MACE-MPA-0 (machine-learned potential) gives Cu$_{6}$Si$_{2}$O$_{7}$ [C2/m, no. 12] a cell volume of 1059 Å³ and a number of atoms in the cell of 90.

DFT (r2SCAN) predicts that Cs$_{2}$Na$_{2}$Mg$_{4}$AsP$_{3}$ [I4mm, no. 107] has a unit cell volume of 667.1 Å³ and a number of formula units Z of 2.

r2SCAN+rVV10 predicts that Cs3SrPtBi [Pmn21] has a unit cell volume (12 atoms) of 502.2 Å³.

GFN1-xTB (tight binding) predicts that In$_{7}$P$_{2}$As$_{4}$Sb [R3m, no. 160] has a conventional cell volume (hexagonal axes) of 1193 Å³ and a number of atoms in the cell of 42.

DFT (LDA) predicts that InTe [P$\bar{6}$m2, no. 187] has a cell volume (Z = 4) of 274.0 Å³.

DFT-PBEsol gives YBi [Pm$\bar{3}$m, no. 221] a cell volume V (2 atoms) of 56.19 Å³ and a volume per atom of 28.10 Å³.

HSEsol gives V$_{3}$Mo$_{3}$Ge$_{2}$ [R32, no. 155] a unit cell volume (hexagonal axes, 24 atoms) of 326.0 Å³ and a volume per atom of 13.58 Å³.

PBE+U gives Mg2CrMnF10 [P21/c] a volume of the unit cell (28 atoms) of 359.0 Å³.

SevenNet-l3i5 (machine-learned potential) predicts that La$_{2}$ScAlO$_{6}$ [I4/m, no. 87] has a cell volume (Z = 2) of 245.4 Å³ and a volume per atom of 12.27 Å³.

DFT (r2SCAN) gives Mg4TlSbAs2 [P4/mmm] a unit cell volume (Z = 1) of 213.1 Å³ and a volume per atom of 26.64 Å³.

rVV10 predicts that Sn2TiS3Se3 [P3m1] has a unit-cell volume (9 atoms) of 216.2 Å³.

DFT (r2SCAN) gives Y$_{2}$CuZn$_{3}$ [Pmm2, no. 25] a cell volume (Z = 1) of 117.2 Å³ and a volume per atom of 19.53 Å³.